Calculated properties

- MgPdPt (Pnma): r²SCAN DOS at EF 0.35 per eV per atom
- C10H16N4O8P2 (P-1): HSE06 calculated electronic band gap 2.9 eV
- Suzuki-phase Na6MgBr8: r2SCAN+rVV10 shifted to the HSE06 gap direct absorption edge (α = 10 μm⁻¹) 6.30 eV, optical absorption coefficient for vertical transitions at a wavelength of 589 nm 0.00 per μm, maximum theoretical PV efficiency for a 0.5-micrometer-thick absorber (direct absorption only) 0.0 %
- AgFe2F8 (C2/m): HSE06 calculated electronic band gap 2.9 eV
- P6/mmm TaB2(10-11) on Fm-3m GeTe(100): r2SCAN+rVV10 (remark: this method failed a lab check: work of separation) work of separation W_sep 1.21 J/m2
- Pt2Zn3Sn2 (P63/mmc), magnesium dopant on a tin site, 1-in-12 replacement: PBEsol density of states N(E) averaged over approximately EF ± 0.4 eV 0.294 states/eV per atom
- WO(P2O7) (Pnma): HSE06 calculated minimum direct band gap 3.54 eV, calculated Eg^SOC 3.53 eV, calculated direct band gap with SOC 3.53 eV
- Au2Al2Sn (P63/mmc), (10-10) surface, ending in half a plane of Sn over AuAl: r²SCAN work function φ 4.4 eV